First-principles data

| Formula | Space group | Method | Remark | Result |
|---|---|---|---|---|
| MgLi2SiS4 | Aem2 | DFT (LDA) | - | volume of the conventional unit cell (Z = 4) 623.6 Å³ |
| Cr3Fe3Ga2 | Pmmm | DFT-PBEsol | doubtful | volume of the conventional unit cell 93.01 Å³; number of formula units Z 1 |
| A15 RuCr3 | - | SCAN | - | volume of the conventional unit cell (8 atoms) 94.22 Å³; volume per atom 11.78 Å³ |
| Zn3K2Te4 | No. 21 | HSEsol | - | volume of the conventional unit cell 546.8 Å³; number of formula units Z 2 |
| Ti12C3ON2 | No. 35 | DFT-PBEsol | - | volume of the conventional unit cell 446.4 Å³; number of formula units Z 2; volume per atom 12.40 Å³ |
| Ir3Nd2Ge5 | No. 72 | DFT-r2SCAN | - | volume of the conventional unit cell 740.0 Å³; number of formula units Z 4 |
| galena (PbS) | No. 225 | MACE-MPA-0 (machine-learned potential) | - | volume of the conventional unit cell (Z = 4) 218.1 Å³; volume per atom 27.26 Å³ |
| BiAlCdS | No. 160 | DFT-r2SCAN | - | volume of the conventional unit cell (hexagonal axes) 343.8 Å³; number of formula units Z 3; volume per atom 28.65 Å³ |
| Ni2Zn5 | P4/mbm | DFT-r2SCAN | - | volume of the conventional unit cell 183.5 Å³; number of atoms in the cell 14 |
| Zn2Cd2S2SeTe | Ama2 | GAM | - | volume of the conventional unit cell 876.9 Å³; number of atoms in the cell 32 |
| NbTa2Hf3C6 | No. 164 | rSCAN | - | volume of the conventional unit cell (Z = 1) 140.3 Å³ |
| Al3IrWSi | No. 38 | DFT-r2SCAN | - | volume of the conventional unit cell 168.0 Å³; number of atoms in the cell 12 |
| PdIr3Zr4 | No. 6 | DFT-r2SCAN | - | volume of the conventional unit cell 148.2 Å³; number of atoms in the cell 8; volume per atom 18.53 Å³ |
| K2Au2ZrTe4 | C222 | r2SCAN+rVV10 | - | volume of the conventional unit cell 576.0 Å³; number of atoms in the cell 18 |
| spinel TiCo2O4 | No. 227 | r2SCAN+rVV10 | - | volume of the conventional unit cell 589.7 Å³; number of atoms in the cell 56; volume per atom 10.53 Å³ |
| Eu2H2IBr | P4mm | r2SCAN+rVV10 | - | volume of the conventional unit cell 133.9 Å³; number of formula units Z 1 |
| TiSc2O5 | No. 36 | DFT-HSE06 | - | volume of the conventional unit cell (32 atoms) 399.8 Å³ |
| CHS3 | No. 4 | r2SCAN+rVV10 | - | volume of the conventional unit cell (Z = 8) 745.2 Å³ |
| Zr2MoAu | Fm-3m | DFT-HSE06 | - | volume of the conventional unit cell 302.9 Å³; number of atoms in the cell 16 |
| Al3MnGe | No. 25 | DFT-r2SCAN | - | volume of the conventional unit cell 331.4 Å³; number of formula units Z 4 |
| Zn2SeTe | R3m | PET-OMAD-S (machine-learned potential) | - | volume of the conventional unit cell (hexagonal axes) 302.0 Å³; number of atoms in the cell 12 |
| Ru4ReV5 | No. 123 | MACE-MPA-0 (machine-learned potential) | - | volume of the conventional unit cell (Z = 1) 137.0 Å³ |
| Ga2YN3 | No. 11 | DFT-PBEsol | - | volume of the conventional unit cell (Z = 2) 153.8 Å³; volume per atom 12.82 Å³ |
| Mo5Sn | P2/m | PET-MAD-S 1.6 (machine-learned potential) | - | volume of the conventional unit cell (6 atoms) 98.16 Å³; volume per atom 16.36 Å³ |
| SnS2 | No. 122 | DFT-PBE | - | volume of the conventional unit cell (Z = 4) 368.4 Å³ |
| Al2RuRh | No. 225 | r2SCAN+rVV10 | - | volume of the conventional unit cell 210.3 Å³; number of atoms in the cell 16; volume per atom 13.14 Å³ |
| TaPb2ScO6 | No. 25 | DFT-r2SCAN | - | volume of the conventional unit cell (10 atoms) 137.6 Å³ |
| InLiAg2Br2Cl4 | No. 1 | DFT-PBEsol | - | volume of the conventional unit cell (Z = 1) 244.3 Å³ |
| NiCuSrAs2 | No. 119 | SevenNet-0 (machine-learned potential) | - | volume of the conventional unit cell (10 atoms) 188.5 Å³ |
| Ni2PtCo3Fe2 | No. 160 | DFT-PBE | - | volume of the conventional unit cell (hexagonal axes, 24 atoms) 286.6 Å³ |
| ordered InSe0.75S0.25 | No. 8 | rVV10 | - | volume of the conventional unit cell 476.7 Å³; number of atoms in the cell 16 |
| RuRhInSb4 | P21/c | r2SCAN+rVV10 | - | volume of the conventional unit cell (Z = 8) 1272 Å³ |